First-principles data

r2SCAN gives K4Cu3PdF12 (Im-3m) a nearest neighbours (Cu–F) of 1.94 Å, a nearest neighbours (Pd–F) of 2.13 Å and a nearest neighbours (K–F) of 2.88 Å.
r2SCAN+U predicts that Mn2Sn3O8 (C2/m) has a nearest neighbours (Sn–O) of 2.03 Å and a nearest neighbours (Mn–O) of 2.06 Å.
r2SCAN predicts that SrCaCuO3 (Imm2) has a nearest neighbours (Cu–O) of 1.92 Å, a nearest neighbours (Ca–O) of 2.39 Å and a nearest neighbours (Sr–O) of 2.42 Å.
r2SCAN predicts that EuPdIn2 (Cmcm) has a nearest neighbours (Pd–In) of 2.78 Å and a nearest neighbours (Eu–Pd) of 2.98 Å.
r2SCAN gives Y2IrAgC (P4/mmm) a nearest neighbours (Ir–C) of 1.92 Å, a nearest neighbours (Y–C) of 2.51 Å and a nearest neighbours (Y–Ag) of 3.16 Å.
r2SCAN predicts that ordered Ba0.125Sr0.875 (Fm-3m) has a nearest neighbours (Ba–Sr) of 4.36 Å and a nearest neighbours (Sr–Sr) of 4.36 Å.
r2SCAN+rVV10 gives Sr3Ag2As4 (C2/m) a nearest neighbours (Ag–As) of 2.55 Å and a nearest neighbours (Sr–As) of 3.20 Å.
r2SCAN predicts that V2Ni6Pt (C2/m) has a nearest neighbours (V–Ni) of 2.43 Å, a nearest neighbours (Ni–Ni) of 2.47 Å and a nearest neighbours (Ni–Pt) of 2.54 Å.
r2SCAN gives Ba2Pt6InGe (C2/m) a nearest neighbours (Pt–Ge) of 2.48 Å, a nearest neighbours (Pt–In) of 2.70 Å and a nearest neighbours (Ba–Pt) of 3.25 Å.
r2SCAN gives YTi2 (Cmcm) a nearest neighbours (Ti–Ti) of 2.74 Å and a nearest neighbours (Y–Ti) of 3.21 Å.
r2SCAN gives Sc2Ni (Fd-3m) a nearest neighbours (Sc–Ni) of 2.62 Å.
r2SCAN+rVV10 predicts that YbLu2Po4 (P2/m) has a nearest neighbours (Lu–Po) of 3.04 Å and a nearest neighbours (Yb–Po) of 3.13 Å.